* defect chalcopyrite zinc indium telluride: strained cells' levels (r²SCAN, without spin-orbit coupling) electron DP constant 4.0 eV
* Ba4PtBi2 [I-42d], temperature: 600, bands: hse06, carriers: electrons, doping: 19: strained cells' levels (r²SCAN, without spin-orbit coupling) electron DP constant 2.5 eV
* Mg₂CdO₃ (magnesium cadmium oxide) [P-3m1, No. 164]: strained cells' levels (r²SCAN, without spin-orbit coupling) electron DP constant 4.0 eV